First-principles data

Q: What does Boltzmann equation in the hybrid HSE06 give for scandium orthophosphate (ScPO$_{4}$) in Cmcm?
A: The HSE06 coherence fraction κ$_{C}$/(κ$_{P}$ + κ$_{C}$) at 300 K is 3.95 %, the ratio of κ$_{L}$ along the most conductive direction to that along the least conductive at 300 K (Boltzmann transport, HSE06) is 1.70, the HSE06-BTE phonon thermal conductivity at 300 K, minimised over all directions is 6.74 W/mK, the mean relative phonon linewidth at 300 K (HSE06) is 1.8 % and the orientationally averaged κ$_{ph}$ at T = 300 K from the BTE with HSE06 force constants is 9.08 W/mK.